{"formula": "C12H2AgBr2N4", "sg": "P-1", "xc": "r2SCAN+rVV10", "electrons per atom (filled shells, H 1s)": 0.6, "band centre from the valence band top (filled shells, H 1s) [eV]": -6.66, "electrons per atom (filled shells, Br 4p)": 4.9, "band centre from the valence band top (filled shells, Br 4p) [eV]": -3.31}